K4SnSb2F14 (No. 2) by r2SCAN -> shear modulus of elasticity 13.1 GPa, modulus of elasticity in tension 33.9 GPa, Poisson's ratio 0.30, mass density 3.82 g cm⁻³, bulk modulus (K) 27.3 GPa, universal anisotropy index A^U 0.43
ZrPtCuSi2 (No. 119) by r2SCAN -> shear modulus of elasticity 79.8 GPa, modulus of elasticity in tension 208 GPa, Poisson's ratio 0.31, mass density 8.91 g cm⁻³, bulk modulus (K) 177 GPa, universal anisotropy index A^U 0.11